Task: estimate the hybrid DFT (HSE06) result for Ti6HfNb2In3 (space group #65).
Answer: calculated band gap 0.00 eV

Task: estimate the hybrid DFT (HSE06) result for Pt2SbS4 (space group #88).
Answer: calculated band gap 0.00 eV

Task: estimate the LC-ωPBE result for Y2Ga2AlN5 (space group #160).
Answer: calculated band gap 7.75 eV

Q: What does r2SCANh give for HoSCl (space group Pmmn) (at 2 GPa)?
A: The calculated band gap is 2.55 eV.

Task: estimate the hybrid DFT (HSE06) result for C19H14FN3O3 (space group #2).
Answer: calculated band gap 3.49 eV

Q: What does hybrid DFT (HSE06) give for Ir2CoPt (space group #99) (spins parallel)?
A: The calculated band gap is 0.00 eV.

Q: What does DFT (PBEsol) give for In8AlGaAs10 (space group #8) (-1% uniaxial strain along [010])?
A: The calculated band gap is 0.00 eV.

Task: estimate the optB88-vdW result for GeC2N2S2 (space group #2).
Answer: calculated band gap 2.09 eV